compound; symmetry; functional; result
LaPd2Al4; Pnma; r2SCAN; "principal component of the electric field gradient at the lanthanum site 4.25 ×10²¹ V/m²; La quadrupolar asymmetry parameter ηQ 0.61; magnitude of the La quadrupole coupling constant 21.2 MHz; highest pure quadrupole resonance frequency of lanthanum 4.36 MHz"
KTaWO6; Ima2; r2SCAN; "principal component of the electric field gradient at the potassium site 2.17 ×10²¹ V/m²; K quadrupolar asymmetry parameter ηQ 0.16; magnitude of the K quadrupole coupling constant 3.16 MHz; highest pure quadrupole resonance frequency of potassium 1.59 MHz; principal component of the electric field gradient at the tantalum site -9.84 ×10²¹ V/m²; Ta quadrupolar asymmetry parameter ηQ 0.53"
GaBiAsO₆; P3̄1c; r2SCAN; "principal component of the electric field gradient at the oxygen site -12.2 ×10²¹ V/m²; O quadrupolar asymmetry parameter ηQ 0.73; magnitude of the O quadrupole coupling constant 7.54 MHz; highest pure quadrupole resonance frequency of oxygen 2.08 MHz"
ZnCaAs; C2/m; r2SCAN; "principal component of the electric field gradient at the calcium site -1.59 ×10²¹ V/m²; Ca quadrupolar asymmetry parameter ηQ 0.39; magnitude of the Ca quadrupole coupling constant 1.56 MHz; highest pure quadrupole resonance frequency of calcium 0.330 MHz; principal component of the electric field gradient at the zinc site 4.47 ×10²¹ V/m²; Zn quadrupolar asymmetry parameter ηQ 0.98"
Ag₃AsSe₄; P4̄3m; r2SCAN+rVV10; "principal component of the electric field gradient at the silver site 8.43 ×10²¹ V/m²; Ag quadrupolar asymmetry parameter ηQ 0.00; principal component of the electric field gradient at the arsenic site 0.00 ×10²¹ V/m²; principal component of the electric field gradient at the selenium site 44.4 ×10²¹ V/m²; Se quadrupolar asymmetry parameter ηQ 0.00"
BiIn2S4; P4/nnc; r2SCAN+rVV10; "principal component of the electric field gradient at the bismuth site -89.3 ×10²¹ V/m²; Bi quadrupolar asymmetry parameter ηQ 0.00; magnitude of the Bi quadrupole coupling constant 911 MHz; highest pure quadrupole resonance frequency of bismuth 152 MHz; principal component of the electric field gradient at the sulfur site -5.45 ×10²¹ V/m²; S quadrupolar asymmetry parameter ηQ 0.39"
Nb₂HfB₆; P6/mmm; r2SCAN; "principal component of the electric field gradient at the hafnium site 7.91 ×10²¹ V/m²; Hf quadrupolar asymmetry parameter ηQ 0.00; magnitude of the Hf quadrupole coupling constant 645 MHz; highest pure quadrupole resonance frequency of hafnium 138 MHz; principal component of the electric field gradient at the niobium site 5.23 ×10²¹ V/m²; Nb quadrupolar asymmetry parameter ηQ 0.00"
WNbSi₄; C2/m; r2SCAN; "principal component of the electric field gradient at the niobium site 4.25 ×10²¹ V/m²; Nb quadrupolar asymmetry parameter ηQ 0.90; magnitude of the Nb quadrupole coupling constant 32.9 MHz; highest pure quadrupole resonance frequency of niobium 5.10 MHz; principal component of the electric field gradient at the tungsten site 9.31 ×10²¹ V/m²; W quadrupolar asymmetry parameter ηQ 0.93"
Ag₁₇Sr₂; R3̄m; r2SCAN; "principal component of the electric field gradient at the strontium site 1.63 ×10²¹ V/m²; Sr quadrupolar asymmetry parameter ηQ 0.00; magnitude of the Sr quadrupole coupling constant 12.0 MHz; highest pure quadrupole resonance frequency of strontium 2.00 MHz"
Y₄CO; P2/m; r2SCAN+rVV10; "principal component of the electric field gradient at the carbon site -0.46 ×10²¹ V/m²; C quadrupolar asymmetry parameter ηQ 0.78; principal component of the electric field gradient at the oxygen site -0.87 ×10²¹ V/m²; O quadrupolar asymmetry parameter ηQ 0.91; magnitude of the O quadrupole coupling constant 0.539 MHz; highest pure quadrupole resonance frequency of oxygen 0.145 MHz"
NaK₅O₂Br₂; Amm2; r2SCAN+rVV10; "principal component of the electric field gradient at the sodium site -5.79 ×10²¹ V/m²; Na quadrupolar asymmetry parameter ηQ 0.05; magnitude of the Na quadrupole coupling constant 14.6 MHz; highest pure quadrupole resonance frequency of sodium 7.28 MHz; principal component of the electric field gradient at the oxygen site 1.35 ×10²¹ V/m²; O quadrupolar asymmetry parameter ηQ 0.07"
Zn₂RuLa; Pnma; r2SCAN; "principal component of the electric field gradient at the lanthanum site 5.78 ×10²¹ V/m²; La quadrupolar asymmetry parameter ηQ 0.99; magnitude of the La quadrupole coupling constant 28.8 MHz; highest pure quadrupole resonance frequency of lanthanum 5.51 MHz; principal component of the electric field gradient at the ruthenium site 17.1 ×10²¹ V/m²; Ru quadrupolar asymmetry parameter ηQ 0.26"